First-principles data

According to r2SCAN, RbNdTa$_{2}$O$_{6}$ (Cm) (remark: 4f moments left out) has a maximum local magnetic moment of 0.10 μB, a μ$_{0M}$ of 0.01 T and an abs(P(E$_{F}$)) of 23 %.
At the r²SCAN+U+rVV10 level, CuC5H6O4·H2O (P21/c) (remark: the magnetic order is undecided) shows a maximum local magnetic moment of 0.70 μB and an energy of the lowest non-ferromagnetic order relative to the ferromagnetic state of 0.0 meV per magnetic atom.
According to r²SCAN+rVV10, Ag$_{2}$Cu$_{2}$O$_{2}$(SeO$_{3}$) (P$\bar{1}$) has a maximum local magnetic moment of 0.58 μB, a μ$_{0M}$ of 0.00 T and an energy of the lowest non-ferromagnetic order relative to the ferromagnetic state of -53 meV per magnetic atom.
According to r2SCAN, MnCoAl$_{2}$ (R$\bar{3}$m) (remark: the magnetic order is undecided) has a maximum local magnetic moment of 3.09 μB, a μ$_{0M}$ of 0.31 T, an abs(P(E$_{F}$)) of 0.00 % and an energy of the lowest non-ferromagnetic order relative to the ferromagnetic state of -59 meV per magnetic atom.
According to r2SCAN, LaMn2P2 (I4/mmm) has a maximum local magnetic moment of 3.48 μB, a μ$_{0M}$ of 0.00 T, an abs(P(E$_{F}$)) of 0.00 % and an energy of the lowest non-ferromagnetic order relative to the ferromagnetic state of -202 meV per magnetic atom.
At the r2SCAN level, MnGa (Pmma) shows a maximum local magnetic moment of 3.52 μB, a μ$_{0M}$ of 0.00 T, an abs(P(E$_{F}$)) of 0.00 % and an energy of the lowest non-ferromagnetic order relative to the ferromagnetic state of -60 meV per magnetic atom. Measurements on MnGa (L1_0, P4/mmm) find a saturation magnetisation of 0.78 T.
According to r2SCAN, La$_{6}$YCd (P4mm) has a maximum local magnetic moment of 0.41 μB, a μ$_{0M}$ of 0.00 T, an abs(P(E$_{F}$)) of 0.00 % and an energy of the lowest non-ferromagnetic order relative to the ferromagnetic state of -74 meV per magnetic atom.
At the r2SCAN level, ScCl (R$\bar{3}$m) (remark: the magnetic order is undecided) shows a maximum local magnetic moment of 0.39 μB, a μ$_{0M}$ of 0.21 T, an abs(P(E$_{F}$)) of 75 % and an energy of the lowest non-ferromagnetic order relative to the ferromagnetic state of 0.0 meV per magnetic atom.
According to r²SCANh, Ru2Nb3O10 (P42/mnm) has a maximum local magnetic moment of 0.51 μB, a μ$_{0M}$ of 0.07 T and an energy of the lowest non-ferromagnetic order relative to the ferromagnetic state of 1 meV per magnetic atom.
At the r2SCAN level, Mg$_{3}$NiTi$_{5}$N$_{9}$ (C2/m) (remark: the magnetic order is undecided) shows a maximum local magnetic moment of 1.16 μB, a μ$_{0M}$ of 0.10 T and an abs(P(E$_{F}$)) of 36 %.
At the r2SCAN level, Mn2Be3B2 (Cmmm) shows a maximum local magnetic moment of 1.56 μB, a μ$_{0M}$ of 0.00 T, an abs(P(E$_{F}$)) of 0.00 % and an energy of the lowest non-ferromagnetic order relative to the ferromagnetic state of -41 meV per magnetic atom.
At the r2SCAN level, Ni$_{3}$In$_{2}$O$_{6}$ (C2/m) shows a maximum local magnetic moment of 1.63 μB, a μ$_{0M}$ of 0.00 T and an energy of the lowest non-ferromagnetic order relative to the ferromagnetic state of -6 meV per magnetic atom.
At the r2SCAN level, Mg2Fe3Si3N8 (P1) shows a maximum local magnetic moment of 3.38 μB, a μ$_{0M}$ of 0.27 T, an abs(P(E$_{F}$)) of 100 % and an energy of the lowest non-ferromagnetic order relative to the ferromagnetic state of -242 meV per magnetic atom.
At the r2SCAN level, Sc2Mg2Ti (I4/mmm) shows a maximum local magnetic moment of 1.10 μB, a μ$_{0M}$ of 0.00 T, an abs(P(E$_{F}$)) of 0.00 % and an energy of the lowest non-ferromagnetic order relative to the ferromagnetic state of -107 meV per magnetic atom.
At the r²SCANh level, Bi8BeIr7O32 (P1) (remark: the magnetic order is undecided) shows a maximum local magnetic moment of 0.87 μB and a μ$_{0M}$ of 0.02 T.
At the r2SCAN level, Ti$_{5}$W$_{3}$In$_{2}$ (P6$_{3}$/mmc) shows a maximum local magnetic moment of 0.97 μB, a μ$_{0M}$ of 0.00 T, an abs(P(E$_{F}$)) of 0.00 % and an energy of the lowest non-ferromagnetic order relative to the ferromagnetic state of -9 meV per magnetic atom.
According to r2SCAN, YWSi (P4/nmm) (remark: the magnetic order is undecided) has a maximum local magnetic moment of 0.13 μB, a μ$_{0M}$ of 0.07 T and an abs(P(E$_{F}$)) of 41 %.
At the r2SCAN level, Ho$_{2}$Co$_{2}$GeC (Immm) (remark: 4f moments left out) shows a maximum local magnetic moment of 0.75 μB, a μ$_{0M}$ of 0.00 T, an abs(P(E$_{F}$)) of 0.00 % and an energy of the lowest non-ferromagnetic order relative to the ferromagnetic state of -14 meV per magnetic atom.
According to r2SCAN, Li$_{5}$FePd$_{6}$ (Immm) (remark: the magnetic order is undecided) has a maximum local magnetic moment of 3.49 μB, a μ$_{0M}$ of 0.30 T, an abs(P(E$_{F}$)) of 38 % and an energy of the lowest non-ferromagnetic order relative to the ferromagnetic state of 2 meV per magnetic atom.
At the r2SCAN level, β-CoAl shows a maximum local magnetic moment of 0.59 μB, a μ$_{0M}$ of 0.00 T, an abs(P(E$_{F}$)) of 0.00 % and an energy of the lowest non-ferromagnetic order relative to the ferromagnetic state of -21.2 meV per magnetic atom.
According to r2SCAN, Ba$_{2}$TaO$_{5}$ (Pnma) (remark: the magnetic order is undecided) has a maximum local magnetic moment of 0.59 μB, a μ$_{0M}$ of 0.09 T and an energy of the lowest non-ferromagnetic order relative to the ferromagnetic state of 0.0 meV per magnetic atom.
According to r2SCAN, VFe$_{4}$Co (P3m1) has a maximum local magnetic moment of 2.80 μB, a μ$_{0M}$ of 1.63 T and an abs(P(E$_{F}$)) of 12 %.
At the r²SCAN+rVV10 level, MgZnNiPtS$_{4}$ (Pm) shows a maximum local magnetic moment of 1.34 μB, a μ$_{0M}$ of 0.00 T, an abs(P(E$_{F}$)) of 0.00 % and an energy of the lowest non-ferromagnetic order relative to the ferromagnetic state of -208 meV per magnetic atom.
According to r²SCAN+U, Sr$_{2}$MoO$_{4}$ (P2$_{1}$/c) has a maximum local magnetic moment of 1.12 μB, a μ$_{0M}$ of 0.23 T and an energy of the lowest non-ferromagnetic order relative to the ferromagnetic state of 2 meV per magnetic atom.
According to r2SCAN, Zr$_{4}$CoCu (P4/mcc) (remark: the magnetic order is undecided) has a maximum local magnetic moment of 0.20 μB, a μ$_{0M}$ of 0.00 T, an abs(P(E$_{F}$)) of 0.00 % and an energy of the lowest non-ferromagnetic order relative to the ferromagnetic state of 0.0 meV per magnetic atom.
According to r2SCAN, FeIr4 (I4/m) has a maximum local magnetic moment of 3.19 μB, a μ$_{0M}$ of 0.00 T, an abs(P(E$_{F}$)) of 0.00 % and an energy of the lowest non-ferromagnetic order relative to the ferromagnetic state of -24 meV per magnetic atom.
At the r²SCAN+U level, Ni5GeO4(BO3)2 (Pmc21) (remark: the magnetic order is undecided) shows a maximum local magnetic moment of 1.68 μB, a μ$_{0M}$ of 0.14 T and an energy of the lowest non-ferromagnetic order relative to the ferromagnetic state of -22 meV per magnetic atom.
At the r²SCAN+U level, Rb$_{13}$Fe$_{17}$O$_{32}$ (P1) shows a maximum local magnetic moment of 3.67 μB, a μ$_{0M}$ of 0.05 T and an energy of the lowest non-ferromagnetic order relative to the ferromagnetic state of -296 meV per magnetic atom.
At the r2SCAN level, MnCo$_{5}$Ge$_{3}$ (P6$_{3}$/mcm) (remark: the magnetic order is undecided) shows a maximum local magnetic moment of 3.39 μB, a μ$_{0M}$ of 0.57 T, an abs(P(E$_{F}$)) of 10 % and an energy of the lowest non-ferromagnetic order relative to the ferromagnetic state of -33 meV per magnetic atom.
At the r2SCAN level, Tl$_{2}$FeF$_{5}$ (P4/mmm) shows a maximum local magnetic moment of 3.95 μB, a μ$_{0M}$ of 0.00 T and an energy of the lowest non-ferromagnetic order relative to the ferromagnetic state of -69 meV per magnetic atom.
At the r2SCAN level, EuO (Fm$\bar{3}$m) shows a maximum local magnetic moment of 6.64 μB, a μ$_{0M}$ of 2.54 T, an abs(P(E$_{F}$)) of 84 % and an energy of the lowest non-ferromagnetic order relative to the ferromagnetic state of 44 meV per magnetic atom. In experiments on EuO (Fm-3m), the ordered moment is 6.9 μB (rock salt, for Eu) and the saturation magnetisation is 2.413 T (0 K).
According to r2SCAN, YSc$_{2}$Mg$_{2}$ (I4/mmm) has a maximum local magnetic moment of 0.38 μB, a μ$_{0M}$ of 0.10 T, an abs(P(E$_{F}$)) of 13 % and an energy of the lowest non-ferromagnetic order relative to the ferromagnetic state of 12 meV per magnetic atom.